Calculated properties

| compound | space group | theory | states at Fermi level with spin-orbit coupling [per eV per atom] |
|---|---|---|---|
| Pt9SnZn2 | P4/mmm, tetragonal | DFT-r2SCAN | 0.76 |